With r2SCAN+rVV10, we obtain for the tetragonal AlIn2Na3Te6 (1 0 0) surface (space group I-42d) a surface energy per unit area of 0.4 J/m².
Calculations on the L12 Cu3Pd (3 1 1) surface (space group Pm-3m) (4.4 Å thick) with r2SCAN meta-GGA yield a surface energy per unit area of 1.8 J/m².
Calculations on the orthorhombic TiInScO5 (1 0 2) surface (space group Pnma) with r2SCAN meta-GGA yield a surface energy per unit area of 1.0 J/m².
Calculations on the monoclinic Tl2Te3 (0 0 1) surface (space group C2/c) with r2SCAN meta-GGA yield a surface energy per unit area of 0.2 J/m².
With DFT-LDA, we obtain for the hexagonal YCoC6N6 (10-12) surface (space group P63/mmc) (NM calculation) a surface energy per unit area of 0.7 J/m².
Calculations on the monoclinic Ca3SiN3F (0 1 0) surface (space group C2/c) (top layer 2 Ca, then 2 N) with r2SCAN meta-GGA yield a surface energy per unit area of 1.0 J/m².
Calculations on the orthorhombic Sc2Sr3O6 (1 1 1) surface (space group Cmce) with r2SCAN meta-GGA yield a surface energy per unit area of 0.9 J/m².
Calculations on the rhombohedral SnCa2Br6 (0001) surface (space group R-3m) with r2SCAN+rVV10 yield a surface energy per unit area of 0.1 J/m².